{"compound": "trigonal H6 La1 Mg1 Na1", "space_group": "P3, trigonal", "method": "r2SCAN meta-GGA", "unit cell volume (Z = 1) [Å³]": 99.72}